First-principles data

Q: What does r2SCAN+rVV10 give for triclinic C₁₃H₂₀N₂O (prilocaine) (No. 2)?
A: The E above hull is 108 meV atom⁻¹, the cohesive energy (E_coh) is 4.60 eV per atom and the mass density is 1.31 g/cm3.

Q: What does DFT-r2SCAN give for tetragonal Gd₂MgO₂Se₂ (No. 137)?
A: The E above hull is 29 meV atom⁻¹, the cohesive energy (E_coh) is 5.70 eV per atom and the mass density is 6.30 g/cm3.

Task: estimate the r2SCAN+rVV10 result for hexagonal Cs₃Sb (cesium antimonide) (No. 194).
Answer: E above hull 29 meV atom⁻¹, cohesive energy (E_coh) 1.83 eV per atom, mass density 4.01 g/cm3 and formation energy with SOC -0.553 eV per atom
Measurements on Cs3Sb (phase not stated) find a density of 4.54 g/cm³ (X-ray density).

Task: estimate the DFT-r2SCAN result for Sr3NiZn2 (Pnma).
Answer: E above hull 26 meV atom⁻¹, cohesive energy (E_coh) 2.30 eV per atom and mass density 4.19 g/cm3

Task: estimate the r2SCAN+rVV10 result for CuInAt4 (I-4).
Answer: E above hull 0.0 meV atom⁻¹, mass density 7.01 g/cm3 and formation energy with SOC -0.205 eV per atom

Task: estimate the DFT-r2SCAN result for RbSO3F (Pnma).
Answer: E above hull 0.0 meV atom⁻¹, cohesive energy (E_coh) 4.17 eV per atom and mass density 3.04 g/cm3

Task: estimate the r2SCAN+U result for tetragonal NiGeTaO₆ (No. 102).
Answer: E above hull 99 meV atom⁻¹, mass density 7.36 g/cm3 and formation energy with SOC -2.085 eV per atom

Task: estimate the r2SCAN+rVV10 result for orthorhombic K₂NaBiSb₂ (No. 72).
Answer: E above hull 46 meV atom⁻¹, cohesive energy (E_coh) 2.31 eV per atom, mass density 4.18 g/cm3 and formation energy with SOC -0.446 eV per atom

Q: What does r2SCAN+rVV10 give for Ba8RhAs3I4 (R-3m)?
A: The E above hull is 0.0 meV atom⁻¹, the cohesive energy (E_coh) is 3.97 eV per atom, the mass density is 5.00 g/cm3 and the formation energy with SOC is -1.552 eV per atom.

Q: What does DFT-r2SCAN give for monoclinic Ba₂P₆O₁₇ (No. 14)?
A: The E above hull is 28 meV atom⁻¹, the cohesive energy (E_coh) is 5.45 eV per atom and the mass density is 2.68 g/cm3.

Q: What does r2SCAN+U give for triclinic Ca₂CoIrO₆ (No. 2)?
A: The E above hull is 33 meV atom⁻¹, the mass density is 6.14 g/cm3 and the formation energy with SOC is -2.024 eV per atom.

Q: What does r2SCAN+rVV10 give for monoclinic K₂Zn₂Te₂S (No. 12)?
A: The E above hull is 39 meV atom⁻¹, the cohesive energy (E_coh) is 2.87 eV per atom, the mass density is 4.07 g/cm3 and the formation energy with SOC is -0.969 eV per atom.

Q: What does r2SCAN+U+rVV10 give for trigonal CsSmMnBr₆ (No. 149) (remark: 4f levels left out)?
A: The E above hull is 62 meV atom⁻¹, the mass density is 3.85 g/cm3 and the total moment (4f moments not included) is 5 μB per formula unit.

Task: estimate the r2SCAN+rVV10 result for monoclinic Rb₂NaNpCl₆ (No. 14).
Answer: E above hull 32 meV atom⁻¹, cohesive energy (E_coh) 3.92 eV per atom, mass density 3.55 g/cm3 and formation energy with SOC -2.341 eV per atom

Task: estimate the r2SCAN+U+rVV10 result for orthorhombic NH₄CoPO₄·H₂O (No. 62).
Answer: E above hull 0.0 meV atom⁻¹ and mass density 2.72 g/cm3
As measured, NH4CoPO4(H2O) (orthorhombic, Pmn21) has a density of 2.66 g/cm³.

Task: estimate the r2SCAN+rVV10 result for Rb2Er2ZrS6 (C2/m) (remark: 4f levels left out).
Answer: E above hull 0.0 meV atom⁻¹ and mass density 4.33 g/cm3